## Hg3Cd2Te5 in I-4m2
r²SCAN+rVV10 results
net moment: 0.00 μB/formula unit

## Sr4CrTaO8 in Cmmm
PBE+U results
net moment: 0.00 μB/formula unit

## Sr3Sn4As4 in C2/m
r²SCAN+rVV10 results
net moment: 0.00 μB/formula unit

## Y4Mg3Zn in P4/mmm
r²SCAN+rVV10 results
net moment: 0.4 μB/formula unit

## Mg2VN3 in Cmcm
r2SCAN results
net moment: 0.00 μB/formula unit

## Tl2MnI4 in Cmmm
r²SCAN+U results
remark: the magnetic order is undecided
net moment: 0.00 μB/formula unit

## ZrTe in P-6m2
r2SCAN results
net moment: 0.00 μB/formula unit

## CoInO4 in P21/c
LDA+U results
remark: another spin order may be lower
net moment: 1.99 μB/formula unit